Calculated properties

According to r²SCAN, FeSi-type RuSi (P213) (+0.5% uniaxial strain along [110]) has a strain energy of 0.306 meV atom⁻¹ and a σ (uniaxial, tension positive) of 1.498 GPa. At the PET-MAD-S 1.6 (machine-learned potential) level, Ge6Si3C (R3m) (+2.4% biaxial strain in the (0001) plane, other dimensions held) shows a strain energy of 13.73 meV atom⁻¹ and a mean biaxial stress (tension positive) of 4.355 GPa.